DFT results

1. KV3O8 (P21/m): r²SCAN weighted surface energy γ̄ (Wulff shape) 0.30 J/m², percentage area of the main crystallographic form in the equilibrium habit 32 %, flatness of the Wulff polyhedron 2.05, elongation of the Wulff polyhedron 1.01, sphericity of the equilibrium crystal shape 0.85, 5 nm particle formation energy -2.487 eV/atom